Formula  Functional  Minimum interfacial distance [Å]  Interfacial dipole shift [eV]
film of hexagonal Zr(10-10) on rhombohedral RbYS$_{2}$(10-11)  r2SCAN+rVV10  2.61  1.80